DFT results

Q: What does PBE+D3(BJ) give for GeSeS (Ima2)?
A: The unit-cell volume (Z = 4) is 322.4 Å³.

Task: estimate the EAM (force field) result for Al₂Cu (No. 164).
Answer: unit-cell volume 41.34 Å³, number of formula units Z 1 and volume per atom 13.78 Å³

Q: What does DFT-PBEsol give for Sc₄YN₅ (No. 71)?
A: The unit cell volume is 236.6 Å³ and the number of formula units Z is 2.

Task: estimate the DFT (r2SCAN) result for Sr₅Pt₄ (No. 62).
Answer: cell volume (36 atoms) 1003 Å³